First-principles data

| Formula | Symmetry | System | Functional | Remark | Cell volume per atom [Å^3/atom] |
|---|---|---|---|---|---|
| CoFe₂ | I4/mmm | - | r²SCAN | - | 11.5 |
| Nb₂SrBaO₆ | Fm-3m | at 7.5 GPa | LDA | - | 12.4 |
| NiCoFe₂ | Pmmm | - | MEAM (force field) | doubtful: it relaxed to a cell whose proportions differ from the given one's by over 8% | 11.5 |
| PbLa₃O₂ | Fmmm | - | PBEsol | - | 23.1 |
| Ta₄Zr₂TiHfGe₄ | P4mm | -1% uniaxial strain along [100] | PBEsol | - | 17.8 |
| AgCr₂Se₄ | Fd-3m | spins parallel | AM05 | - | 20.8 |
| TiSrSi₂O₇ | Cmcm | -0.75% uniaxial strain along [001] | HSE06 | - | 12.5 |
| PtHf₄Ge | P4/mcc | - | r²SCAN | - | 19.6 |